Simulation summary

| Formula | Symmetry | Method | Net magnetic moment [μB/formula unit] |
|---|---|---|---|
| Cr2Fe3Si3O12 | Cc | r2SCAN+U | 18.0 |
| Bi4Si3O11(O2) | C2 | HSE06 | 0.00 |